Calculated properties

## orthorhombic NbW₄Mo₃ in #47
r²SCAN results
interband ε_2 at 0.5 eV: 34
interband ε_2 at 0.75 eV: 26
interband ε_2 at 1 eV: 27
interband ε_2 at 1.25 eV: 30
interband ε_2 at 1.5 eV: 31
interband ε_2 at 2 eV: 26

## Ca5Zn4Ga in P4/mmm
r²SCAN results
interband ε_2 at 3 eV: 5.7
interband ε_2 at 5 eV: 4.5

## tetragonal Cu₂BeGeSe₄ in #121
r²SCAN results
interband ε_2 at 0.5 eV: 2.5
interband ε_2 at 0.75 eV: 3.7
interband ε_2 at 1 eV: 5.4
interband ε_2 at 1.25 eV: 4.0
interband ε_2 at 1.5 eV: 4.6
interband ε_2 at 2 eV: 3.5

## tetragonal LiAg₅Br₈ in #82
r2SCAN+rVV10 results
interband ε_2 at 3 eV: 0.38
interband ε_2 at 5 eV: 3.4

## cubic YMgRhIr in #216
r²SCAN results
interband ε_2 at 3 eV: 8.1
interband ε_2 at 5 eV: 7.4

## tetragonal Ca₂Ni₃CuGe₄ in #115
r²SCAN results
interband ε_2 at 3 eV: 6.5
interband ε_2 at 5 eV: 7.9

## tetragonal CrCo₂InC in #123
r²SCAN results
interband ε_2 at 3 eV: 8.8
interband ε_2 at 5 eV: 12

## tetragonal ZrNi₅Sb in #123
r²SCAN results
interband ε_2 at 0.5 eV: 37
interband ε_2 at 0.75 eV: 65
interband ε_2 at 1 eV: 41
interband ε_2 at 1.25 eV: 35
interband ε_2 at 1.5 eV: 43
interband ε_2 at 2 eV: 38

## orthorhombic Ba₂Zn₃ in #63
r²SCAN results
interband ε_2 at 3 eV: 4.5
interband ε_2 at 5 eV: 3.4

## cubic MgCu₂In in #225
r²SCAN results
interband ε_2 at 3 eV: 11
interband ε_2 at 5 eV: 4.2

## hexagonal Sr₂Cu₂SbP in #187
r²SCAN results
interband ε_2 at 3 eV: 12
interband ε_2 at 5 eV: 5.4

## orthorhombic Sc₆Rh₅Ge in #71
r²SCAN results
interband ε_2 at 0.5 eV: 155
interband ε_2 at 0.75 eV: 66
interband ε_2 at 1 eV: 33
interband ε_2 at 1.25 eV: 18
interband ε_2 at 1.5 eV: 13
interband ε_2 at 2 eV: 7.9

## tetragonal Y₂AgAu₃ in #99
r²SCAN results
interband ε_2 at 0.5 eV: 12
interband ε_2 at 0.75 eV: 9.9
interband ε_2 at 1 eV: 11
interband ε_2 at 1.25 eV: 15
interband ε_2 at 1.5 eV: 19
interband ε_2 at 2 eV: 20

## orthorhombic Mg₃PdGa in #59
r²SCAN results
interband ε_2 at 0.5 eV: 29
interband ε_2 at 0.75 eV: 26
interband ε_2 at 1 eV: 26
interband ε_2 at 1.25 eV: 25
interband ε_2 at 1.5 eV: 31
interband ε_2 at 2 eV: 22

## LaY2Pd in P4/mmm
r²SCAN results
interband ε_2 at 3 eV: 8.1
interband ε_2 at 5 eV: 6.4

## Ag3Cd4 in Immm
r²SCAN results
interband ε_2 at 3 eV: 8.0
interband ε_2 at 5 eV: 1.7

## monoclinic Ta₂Ga₃ in #12
r²SCAN results
interband ε_2 at 3 eV: 18
interband ε_2 at 5 eV: 15

## RhNb3Se6 in P6322
r²SCAN results
interband ε_2 at 0.5 eV: 18
interband ε_2 at 0.75 eV: 22
interband ε_2 at 1 eV: 18
interband ε_2 at 1.25 eV: 16
interband ε_2 at 1.5 eV: 13
interband ε_2 at 2 eV: 11

## cubic MgTiAgAu in #216
r²SCAN results
interband ε_2 at 3 eV: 12
interband ε_2 at 5 eV: 16

## Sc4Sb2O in I4/mmm
r²SCAN results
interband ε_2 at 3 eV: 10
interband ε_2 at 5 eV: 9.5

## CaB6 in Pm-3m
r²SCAN results
interband ε_2 at 0.5 eV: 0.00
interband ε_2 at 0.75 eV: 0.00
interband ε_2 at 1 eV: 0.01
interband ε_2 at 1.25 eV: 0.01
interband ε_2 at 1.5 eV: 0.02
interband ε_2 at 2 eV: 0.12

## tetragonal ScZrRhZn in #99
r²SCAN results
interband ε_2 at 3 eV: 9.3
interband ε_2 at 5 eV: 9.4

## orthorhombic Sr₂Cu₃Ge₅ in #72
r²SCAN results
interband ε_2 at 3 eV: 14
interband ε_2 at 5 eV: 7.4

## Mo3Re2C in P4132
r²SCAN results
interband ε_2 at 3 eV: 23
interband ε_2 at 5 eV: 15